Simulation summary

Compound  Space group  Theory  Remark  Result
NaLi2Sb  Fm-3m  PET-OMat-S (machine-learned potential)  -  unit cell volume (16 atoms) 319.1 Å³; volume per atom 19.95 Å³
La$_{4}$PdCuZn$_{2}$  P$\bar{6}$m2, #187  rVV10  -  unit cell volume 220.2 Å³; number of atoms in the cell 8
Li$_{5}$Pd$_{4}$As  P4/m, #83  r²SCAN  -  unit cell volume 137.6 Å³; number of atoms in the cell 10
NiCoMoS$_{4}$  P3m1, #156  r2SCAN+rVV10  -  unit cell volume 659.0 Å³; number of formula units Z 6
Na$_{3}$BiO$_{4}$  I4/mmm, #139  r²SCAN  -  unit cell volume (16 atoms) 204.1 Å³
Li$_{3}$NbO$_{4}$  I4/mmm, #139  TM  -  unit cell volume 141.2 Å³; number of atoms in the cell 16
BaB$_{2}$C$_{2}$  P4/mbm, #127  r²SCAN  -  unit cell volume (10 atoms) 133.0 Å³; volume per atom 13.30 Å³
PtRhSeBr$_{5}$  P$\bar{1}$, #2  r2SCAN+rVV10  -  unit cell volume 413.1 Å³; number of atoms in the cell 16
Na$_{2}$Co(SeO$_{4}$)$_{2}$·2H$_{2}$O  P$\bar{1}$, #2  r2SCAN+U  -  unit cell volume (19 atoms) 204.8 Å³; volume per atom 10.78 Å³
Ba$_{3}$P$_{4}$O$_{13}$  P1, #1  r²SCAN  -  unit cell volume 305.2 Å³; number of formula units Z 1
MgZrRuRh  F$\bar{4}$3m, #216  LDA  -  unit cell volume (16 atoms) 245.6 Å³
NdIrGe$_{3}$  I4mm, #107  PBEsol  -  unit cell volume 191.3 Å³; number of formula units Z 2
Ru$_{5}$Ag$_{3}$  Amm2, #38  PBEsol  -  unit cell volume 236.7 Å³; number of atoms in the cell 16
In$_{3}$GaTe$_{2}$S$_{2}$  F222, #22  PBEsol  doubtful: the k-mesh, or the interpolation on it, may be too coarse  unit cell volume (32 atoms) 860.8 Å³; volume per atom 26.90 Å³
NbTa  Cmmm  PBEsol  -  unit cell volume (4 atoms) 70.31 Å³
Zr$_{2}$Hf$_{4}$SeS  Amm2, #38  r2SCAN+SOC  -  unit cell volume 313.5 Å³; number of atoms in the cell 16
Hf$_{2}$Ni$_{3}$Si$_{4}$  Cmce, #64  PET-MAD-S 1.6 (machine-learned potential)  -  unit cell volume 477.7 Å³; number of atoms in the cell 36; volume per atom 13.27 Å³
C14 ScMn2  P63/mmc  MS2  -  unit cell volume (12 atoms) 183.5 Å³; volume per atom 15.29 Å³
Rb$_{2}$NaScBr$_{6}$  Fm$\bar{3}$m, #225  r2SCAN+rVV10  -  unit cell volume 1287 Å³; number of formula units Z 4
Cu$_{2}$CdSnS$_{2}$Te$_{2}$  C2, #5  PBEsol  -  unit cell volume (16 atoms) 395.5 Å³; volume per atom 24.72 Å³
SnGeSi$_{4}$N$_{8}$  I$\bar{4}$, #82  r²SCAN  -  unit cell volume (28 atoms) 298.6 Å³; volume per atom 10.66 Å³
Rb$_{2}$KTaO$_{8}$  I$\bar{4}$2m, #121  PBEsol  -  unit cell volume (Z = 2) 383.6 Å³; volume per atom 15.98 Å³
SrZrNi$_{2}$  P4/mmm, #123  PET-OMat-S (machine-learned potential)  -  unit cell volume 79.74 Å³; number of formula units Z 1
Cu$_{2}$NiSiO$_{5}$  C2/c, #15  r2SCAN+U  -  unit cell volume (Z = 4) 379.4 Å³